First-principles data

Calculations on BaZn2O3 in Immm with r2SCAN yield a vibrational entropy S_vib at T = 50 K of 13.2 J/(mol K), a vibrational entropy S_vib at T = 100 K of 46.2 J/(mol K), a vibrational entropy S_vib at T = 200 K of 109.2 J/(mol K), a vibrational entropy S_vib at T = 298 K of 157.8 J/(mol K), a vibrational entropy S_vib at T = 600 K of 253.8 J/(mol K) and a vibrational entropy S_vib at T = 1000 K of 328.2 J/(mol K).
Calculations on CoMnP2O7 in P1, #1 with r2SCAN+U yield a vibrational entropy S_vib at T = 100 K of 47 J/(mol K), a vibrational entropy S_vib at T = 200 K of 123 J/(mol K), a vibrational entropy S_vib at T = 298 K of 188 J/(mol K), a vibrational entropy S_vib at T = 600 K of 337 J/(mol K) and a vibrational entropy S_vib at T = 1000 K of 464 J/(mol K).
Calculations on SrPuO4 in C2/m, #12 with r2SCAN yield a vibrational entropy S_vib at T = 50 K of 9.0 J/(mol K), a vibrational entropy S_vib at T = 100 K of 33.0 J/(mol K), a vibrational entropy S_vib at T = 200 K of 85.8 J/(mol K), a vibrational entropy S_vib at T = 298 K of 129.6 J/(mol K), a vibrational entropy S_vib at T = 600 K of 222.6 J/(mol K) and a vibrational entropy S_vib at T = 1000 K of 296.4 J/(mol K).
With r2SCAN+U, we obtain for Zn2Al3CrO8 in R-3m, #166 a vibrational entropy S_vib at T = 50 K of 4 J/(mol K), a vibrational entropy S_vib at T = 100 K of 29 J/(mol K), a vibrational entropy S_vib at T = 200 K of 106 J/(mol K), a vibrational entropy S_vib at T = 298 K of 189 J/(mol K), a vibrational entropy S_vib at T = 600 K of 386 J/(mol K) and a vibrational entropy S_vib at T = 1000 K of 553 J/(mol K).
With r2SCAN, we obtain for CaAg2ZnF8 in P-1, #2 a vibrational entropy S_vib at T = 50 K of 37 J/(mol K), a vibrational entropy S_vib at T = 100 K of 110 J/(mol K), a vibrational entropy S_vib at T = 200 K of 245 J/(mol K), a vibrational entropy S_vib at T = 298 K of 344 J/(mol K), a vibrational entropy S_vib at T = 600 K of 540 J/(mol K) and a vibrational entropy S_vib at T = 1000 K of 690 J/(mol K).
With r2SCAN, we obtain for Cu2ZnSiTeSe3 in Cm, #8 a vibrational entropy S_vib at T = 50 K of 39.2 J/(mol K), a vibrational entropy S_vib at T = 100 K of 108.0 J/(mol K), a vibrational entropy S_vib at T = 200 K of 215.2 J/(mol K), a vibrational entropy S_vib at T = 298 K of 287.2 J/(mol K), a vibrational entropy S_vib at T = 600 K of 421.6 J/(mol K) and a vibrational entropy S_vib at T = 1000 K of 522.4 J/(mol K).
With r2SCAN, we obtain for YCuS2 in P3m1, #156 a vibrational entropy S_vib at T = 50 K of 12.4 J/(mol K), a vibrational entropy S_vib at T = 100 K of 40.8 J/(mol K), a vibrational entropy S_vib at T = 200 K of 90.8 J/(mol K), a vibrational entropy S_vib at T = 298 K of 126.0 J/(mol K), a vibrational entropy S_vib at T = 600 K of 192.8 J/(mol K) and a vibrational entropy S_vib at T = 1000 K of 242.8 J/(mol K).
With r2SCAN, we obtain for Ca2HfO4 in Pbca a vibrational entropy S_vib at T = 50 K of 8.4 J/(mol K), a vibrational entropy S_vib at T = 100 K of 35.0 J/(mol K), a vibrational entropy S_vib at T = 200 K of 95.9 J/(mol K), a vibrational entropy S_vib at T = 298 K of 147.7 J/(mol K), a vibrational entropy S_vib at T = 600 K of 255.5 J/(mol K) and a vibrational entropy S_vib at T = 1000 K of 341.6 J/(mol K).
With r2SCAN+rVV10, we obtain for Cs2NaBi in P63/mmc, #194 a vibrational entropy S_vib at T = 50 K of 61.6 J/(mol K), a vibrational entropy S_vib at T = 100 K of 118.8 J/(mol K), a vibrational entropy S_vib at T = 200 K of 184.4 J/(mol K), a vibrational entropy S_vib at T = 298 K of 223.6 J/(mol K), a vibrational entropy S_vib at T = 600 K of 293.2 J/(mol K) and a vibrational entropy S_vib at T = 1000 K of 344.0 J/(mol K).
With r2SCAN, we obtain for NaYS2 in R-3m, #166 a vibrational entropy S_vib at T = 50 K of 8.4 J/(mol K), a vibrational entropy S_vib at T = 100 K of 35.2 J/(mol K), a vibrational entropy S_vib at T = 200 K of 85.6 J/(mol K), a vibrational entropy S_vib at T = 298 K of 121.2 J/(mol K), a vibrational entropy S_vib at T = 600 K of 188.0 J/(mol K) and a vibrational entropy S_vib at T = 1000 K of 238.4 J/(mol K).
Calculations on luzonite Ga0.75Al0.25As in P-43m, #215 with r2SCAN yield a vibrational entropy S_vib at T = 50 K of 6.2 J/(mol K), a vibrational entropy S_vib at T = 100 K of 19.8 J/(mol K), a vibrational entropy S_vib at T = 200 K of 44.2 J/(mol K), a vibrational entropy S_vib at T = 298 K of 61.6 J/(mol K), a vibrational entropy S_vib at T = 600 K of 94.8 J/(mol K) and a vibrational entropy S_vib at T = 1000 K of 120.0 J/(mol K).
With r2SCAN, we obtain for CaMgSn in Pnma, #62 a vibrational entropy S_vib at T = 50 K of 11.1 J/(mol K), a vibrational entropy S_vib at T = 100 K of 37.2 J/(mol K), a vibrational entropy S_vib at T = 200 K of 78.9 J/(mol K), a vibrational entropy S_vib at T = 298 K of 106.8 J/(mol K), a vibrational entropy S_vib at T = 600 K of 157.8 J/(mol K) and a vibrational entropy S_vib at T = 1000 K of 195.6 J/(mol K).
With r2SCAN, we obtain for MgAlF5·2H2O in Imma a vibrational entropy S_vib at T = 50 K of 9 J/(mol K), a vibrational entropy S_vib at T = 100 K of 43 J/(mol K), a vibrational entropy S_vib at T = 200 K of 125 J/(mol K), a vibrational entropy S_vib at T = 298 K of 200 J/(mol K), a vibrational entropy S_vib at T = 600 K of 367 J/(mol K) and a vibrational entropy S_vib at T = 1000 K of 506 J/(mol K).
With r2SCAN+U, we obtain for CsMn2V2O7Cl in Pma2 a vibrational entropy S_vib at T = 50 K of 48 J/(mol K), a vibrational entropy S_vib at T = 100 K of 121 J/(mol K), a vibrational entropy S_vib at T = 200 K of 246 J/(mol K), a vibrational entropy S_vib at T = 298 K of 339 J/(mol K), a vibrational entropy S_vib at T = 600 K of 534 J/(mol K) and a vibrational entropy S_vib at T = 1000 K of 692 J/(mol K).
With r2SCAN, we obtain for Ag3Co(CN)6 in P-31m, #162 a vibrational entropy S_vib at T = 50 K of 78 J/(mol K), a vibrational entropy S_vib at T = 100 K of 163 J/(mol K), a vibrational entropy S_vib at T = 200 K of 301 J/(mol K), a vibrational entropy S_vib at T = 298 K of 406 J/(mol K), a vibrational entropy S_vib at T = 600 K of 627 J/(mol K) and a vibrational entropy S_vib at T = 1000 K of 806 J/(mol K).
Calculations on Cs2SnI6 in Fm-3m with r2SCAN+rVV10 yield a vibrational entropy S_vib at T = 50 K of 148.5 J/(mol K), a vibrational entropy S_vib at T = 100 K of 276.3 J/(mol K), a vibrational entropy S_vib at T = 200 K of 423.9 J/(mol K), a vibrational entropy S_vib at T = 298 K of 511.2 J/(mol K), a vibrational entropy S_vib at T = 600 K of 667.8 J/(mol K) and a vibrational entropy S_vib at T = 1000 K of 782.1 J/(mol K).
Calculations on AgScTiS4 in Imma, #74 with r2SCAN yield a vibrational entropy S_vib at T = 50 K of 22.4 J/(mol K), a vibrational entropy S_vib at T = 100 K of 66.5 J/(mol K), a vibrational entropy S_vib at T = 200 K of 149.1 J/(mol K), a vibrational entropy S_vib at T = 298 K of 209.3 J/(mol K), a vibrational entropy S_vib at T = 600 K of 325.5 J/(mol K) and a vibrational entropy S_vib at T = 1000 K of 413.0 J/(mol K).
Calculations on SnSiO3 in P2/c, #13 with r2SCAN yield a vibrational entropy S_vib at T = 50 K of 11.0 J/(mol K), a vibrational entropy S_vib at T = 100 K of 31.5 J/(mol K), a vibrational entropy S_vib at T = 200 K of 69.5 J/(mol K), a vibrational entropy S_vib at T = 298 K of 101.0 J/(mol K), a vibrational entropy S_vib at T = 600 K of 171.0 J/(mol K) and a vibrational entropy S_vib at T = 1000 K of 229.5 J/(mol K).
Calculations on C8H8Cl2N4Zn in Ccce, #68 with r2SCAN+rVV10 yield a vibrational entropy S_vib at T = 50 K of 32 J/(mol K), a vibrational entropy S_vib at T = 100 K of 97 J/(mol K), a vibrational entropy S_vib at T = 200 K of 202 J/(mol K), a vibrational entropy S_vib at T = 298 K of 288 J/(mol K), a vibrational entropy S_vib at T = 600 K of 501 J/(mol K) and a vibrational entropy S_vib at T = 1000 K of 718 J/(mol K).
With r2SCAN+U, we obtain for BaCr2O4 in Pmmn, #59 a vibrational entropy S_vib at T = 50 K of 9.8 J/(mol K), a vibrational entropy S_vib at T = 100 K of 30.8 J/(mol K), a vibrational entropy S_vib at T = 200 K of 81.9 J/(mol K), a vibrational entropy S_vib at T = 298 K of 128.8 J/(mol K), a vibrational entropy S_vib at T = 600 K of 233.8 J/(mol K) and a vibrational entropy S_vib at T = 1000 K of 319.2 J/(mol K).
Calculations on CoC2N4H2 in Pnnm, #58 with r2SCAN yield a vibrational entropy S_vib at T = 50 K of 8.1 J/(mol K), a vibrational entropy S_vib at T = 100 K of 31.5 J/(mol K), a vibrational entropy S_vib at T = 200 K of 84.6 J/(mol K), a vibrational entropy S_vib at T = 298 K of 129.6 J/(mol K), a vibrational entropy S_vib at T = 600 K of 234.0 J/(mol K) and a vibrational entropy S_vib at T = 1000 K of 325.8 J/(mol K).
With r2SCAN+rVV10, we obtain for SrSnS2 in P21/c, #14 a vibrational entropy S_vib at T = 50 K of 19.6 J/(mol K), a vibrational entropy S_vib at T = 100 K of 54.0 J/(mol K), a vibrational entropy S_vib at T = 200 K of 108.0 J/(mol K), a vibrational entropy S_vib at T = 298 K of 144.8 J/(mol K), a vibrational entropy S_vib at T = 600 K of 212.4 J/(mol K) and a vibrational entropy S_vib at T = 1000 K of 262.8 J/(mol K).
Calculations on CdCr2Se4 spinel with r2SCAN yield a vibrational entropy S_vib at T = 50 K of 24.5 J/(mol K), a vibrational entropy S_vib at T = 100 K of 79.1 J/(mol K), a vibrational entropy S_vib at T = 200 K of 171.5 J/(mol K), a vibrational entropy S_vib at T = 298 K of 234.5 J/(mol K), a vibrational entropy S_vib at T = 600 K of 352.8 J/(mol K) and a vibrational entropy S_vib at T = 1000 K of 441.0 J/(mol K).
With r2SCAN, we obtain for LiNbO3-type ZnTiO3 in R3c a vibrational entropy S_vib at T = 50 K of 4.5 J/(mol K), a vibrational entropy S_vib at T = 100 K of 20.5 J/(mol K), a vibrational entropy S_vib at T = 200 K of 59.5 J/(mol K), a vibrational entropy S_vib at T = 298 K of 94.0 J/(mol K), a vibrational entropy S_vib at T = 600 K of 169.0 J/(mol K) and a vibrational entropy S_vib at T = 1000 K of 230.0 J/(mol K). Experimentally, ZnTiO3 (R-3) has a standard entropy of 95 J/(mol K) (298 K).